First-principles data

We ran r2SCAN on cubic Bi$_{12}$RuO$_{20}$ (I23) and found that its mean electronic permittivity is 6.44.